According to r2SCAN+rVV10, NbSbO4 (Pna21) has a formation energy of -2.35 eV/atom. According to PBEsol, Al₃Ge₅Si₂As₂ (P4̄m2) has a mean linear thermal expansion at 300 K in the full quasi-harmonic approximation by PBEsol of 4.3 10⁻⁶/K and a share of the other modes' expansion at 300 K that stiffening modes cancel, by PBEsol of 34 %. According to SevenNet-l3i5 (machine-learned potential), RbHg₂BO₃F₂ (R32) has a lowest optical phonon at the zone centre (negative if imaginary) of -48.06 cm⁻¹. According to r2SCAN+rVV10, KB₃P₄ (P4̄2₁m) has a formation energy of -0.37 eV/atom.